Within r2SCAN with HSE06 band edges, Mn on Pt's site in BaLa2PtO5 in P4/mbm is found to have an E$_{ZPL}$ (electron capture, initial charge +1) of 1.90 eV, an E$_{rel}$ (e⁻ capture at q = +1) of 0.70 eV, an avg. phonon energy (e⁻ capture at q = +1) of 48 meV and a peak photon energy emitted if electron capture by the +1 charge state is radiative of 1.19 eV.